DFT results

Formula; Symmetry; System; Functional; Remark; Result; observed
orthorhombic ZnSnN2; Pna21; -; HSE06; -; calculated bandgap energy 1.36 eV; -
MoGeO2; R-3m; -; WC; -; average band velocity magnitude at E_F 6.175 10⁵ m/s; -
InSb2S4Cl; C2/m; -; r2SCANh; -; formation enthalpy -0.59 eV atom⁻¹; -
monoclinic Sr3Ag2Si4; C2/m; -; r2SCAN; metallic, and in good metals electrons carry most of the heat; "ratio of bulk modulus to shear modulus 1.61; longitudinal wave speed c_L 4.93 km s⁻¹; transverse elastic wave velocity v_t 2.87 km s⁻¹; mean sound velocity v_m 3.19 km s⁻¹; θ_Debye 327 K; minimum lattice thermal conductivity 0.71 W/m-K"; -
Ni21Al2B6; Fm-3m; -; r2SCAN; -; "free-carrier plasma frequency 2.82 eV; Fermi velocity v_F (rms) 2.38 ×10⁵ m/s; ρλ 17.4 ×10⁻¹⁶ Ω m²; transport spin polarization P_t 10 %"; -
amorphous antimony-tellurium-selenium (41 at.% Sb, 32 at.% Te and 27 at.% Se); -; -; r2SCAN with HSE06's shift; a learned potential made the glass; n at 1550 nm 4.320; -
monoclinic Rb2KCeCl6; P21/c; -; r2SCAN+U shifted to the HSE06 gap; -; "threshold energy for direct absorption of 1 per micrometer 6.36 eV; calculated onset–gap separation (E_onset − E_gap) 1.49 eV; threshold energy for direct absorption of 10 per micrometer 7.32 eV; α_direct at λ = 589 nm 0.00 per μm; ideal solar cell efficiency η (thickness L = 0.5 μm, direct absorption) 0.0 %"; -
monoclinic ZnMoO4; P21/c; (001)-plane biaxial strain: -1.5%; r2SCAN; -; calculated bandgap energy 4.64 eV; unstrained ZnMoO4 (wolframite, P2/c): band gap = 3.22 eV
MgFe3Cr8O16; P-4m2; -; r2SCAN+U; -; "rms displacement of Mg along c at 298 K 0.068 angstrom; rms displacement of Mg perpendicular to c at 298 K 0.070 angstrom; rms displacement of Fe along c at 298 K 0.066 angstrom; rms displacement of Fe perpendicular to c at 298 K 0.085 angstrom; rms displacement of Cr along c at 298 K 0.058 angstrom; rms displacement of Cr perpendicular to c at 298 K 0.058 angstrom"; -
CuAu-ordered CuAlS2; -; (112) facet, top layer CuAlS2, then CuAlS2; r2SCAN; -; "energy separation of unfilled surface states below the conduction-band bottom 0.26 eV; half the trace of the surface stress tensor (tensile positive) 0.4 N/m"; -
hexagonal CsAlF4; P-62m; -; r2SCAN; -; "largest electro-optic tensor element r_ij 1.48 pm/V; maximum electro-optic figure of merit n³r 4.37 pm/V; largest n³r divided by the dielectric constant along the field 0.77 pm/V"; -
tetragonal BaZrBi; I4/mmm; face: (0 0 1); a learned potential, on slabs that it relaxed and DFT didn't; -; "weighted surface energy ⟨γ⟩ from the Wulff construction (slabs optimised with an ML potential, not with DFT) 0.49 J/m^2; area fraction of the dominant facet family in the Wulff shape (MLIP-relaxed slabs, no DFT relaxation) 55 %; flatness of the Wulff polyhedron based on surface slabs relaxed only with a machine-learned force field 3; elongation of the equilibrium crystal shape from slabs relaxed with a machine-learned potential rather than DFT 1; ECS sphericity from MLFF-relaxed slabs without DFT relaxation 0.77; area fraction of {001} facets in the Wulff shape (MLIP-relaxed slabs, no DFT relaxation) 55 %"; -